Within r2SCAN with HSE06 band edges, H_{i} in monoclinic CaV2O6 in C2/m is found to have a (+/0) CTL above the VBM of 2.98 eV and a (+/0) CTL below the CBM of 1.53 eV.

Within HSE06, Ag_{Rh} in delafossite AgRhO2 is found to have a (+/−) CTL above the VBM of 0.31 eV, a (+/−) CTL below the CBM of 1.80 eV, a (−/2−) CTL above the VBM of 2.00 eV and a (−/2−) CTL below the CBM of 0.10 eV.

Sr_{B} in hexagonal BN was studied in DD-RSH-CAM, where its (+/0) CTL above the VBM equals 2.10 eV, its (+/0) CTL below the CBM equals 4.64 eV, its (0/−) CTL above the VBM equals 3.10 eV and its (0/−) CTL below the CBM equals 3.64 eV.

Within HSE06, the (Ti_{Hf} + In_{Hf}) complex in monoclinic HfO2 in P2_1/c is found to have a (0/−) CTL above the VBM of 0.60 eV, a (0/−) CTL below the CBM of 5.09 eV, a (−/2−) CTL above the VBM of 4.05 eV, a (−/2−) CTL below the CBM of 1.63 eV, a (2−/3−) CTL above the VBM of 5.49 eV and a (2−/3−) CTL below the CBM of 0.20 eV.

Within r2SCAN with HSE06 band edges, N on O's site in Sr2CuGaO3S in P4/nmm (site 4f at 0.75 0.25 0.29) (remark: further charges may be stable) is found to have a (0/−) CTL above the VBM of 0.53 eV and a (0/−) CTL below the CBM of 1.53 eV.